Cu1 Ga1 Sb1 (I4mm) | r2SCAN+D3(BJ) | unit cell volume (Z = 2): 111.6 Å³
NdMgCu4 (F-43m) | r2SCAN meta-GGA | volume of the unit cell (24 atoms): 384.0 Å³
Ba2 Cu3 Se5 (Cmmm) | vdW-DF-cx | conventional cell volume: 542.6 Å³ | number of formula units Z: 2
Be29 La2 Si4 (P321) | r2SCAN meta-GGA | unit-cell volume (35 atoms): 365.4 Å³
O2 Sn1 Zn1 (P4mm) | DFT-LDA | volume of the unit cell: 63.72 Å³ | number of atoms in the cell: 4
Lu7 Ru2 Te2 (Imm2) | DFT (PBE) | unit cell volume (Z = 2): 553.1 Å³
ErNi4P2 (P42/mnm) | DFT (PBE) | unit-cell volume (14 atoms): 178.8 Å³ | volume per atom: 12.77 Å³
Be1 Mg2 O3 (Imm2) | r2SCAN meta-GGA | volume of the conventional unit cell: 120.3 Å³ | number of formula units Z: 2
Al1 Ga1 La1 Pd1 (R3m) | PET-OMAD-S (machine-learned potential) | volume of the unit cell (hexagonal axes): 251.6 Å³ | number of atoms in the cell: 12
C3 Ge2 Sn3 (Pm) | r2SCAN meta-GGA | volume of the unit cell: 143.1 Å³ | number of atoms in the cell: 8 | volume per atom: 17.89 Å³
B2 Ca1 O6 Y1 (R-3) | MACE-MPA-0 (machine-learned potential) | volume of the unit cell (hexagonal axes, 30 atoms): 386.7 Å³
As2 Bi2 S1 Te5 (R3m) | r2SCAN+rVV10 | volume of the unit cell (hexagonal axes, 30 atoms): 894.8 Å³
Co4 Ir1 (I4/m) | r2SCAN meta-GGA | volume of the conventional unit cell (Z = 2): 117.9 Å³
Bi2 Ca1 Mg1 Mn1 (P-3m1) | r2SCAN meta-GGA | unit cell volume: 291.8 Å³ | number of atoms in the cell: 10
ZnSe (zinc(II) selenide) (Cmc2_1) | MACE-MPA-0 (machine-learned potential) | unit cell volume: 190.5 Å³ | number of atoms in the cell: 8
LuAg2Al (Fm-3m) | BEEF-vdW | volume of the conventional unit cell (Z = 4): 314.4 Å³ | volume per atom: 19.65 Å³